Calculated properties

a tetragonal Hf5SnSb2(101) slab (I4/mcm) (5.0 Å slab) was studied in vdW-DF-C09, where its computed energy band gap equals 0.0 eV.